Simulation summary

Formula  Symmetry  Theory  Nearest-neighbour Ag–O distance [angstrom]
C₇H₁₂Ag₃N₃O₆S  P1̄  r²SCAN+rVV10  2.09